First-principles data

When Co2AlSi (Fm-3m, #225) is calculated with PBEsol+DMFT, the γ is 22.108 mJ/(mol K²).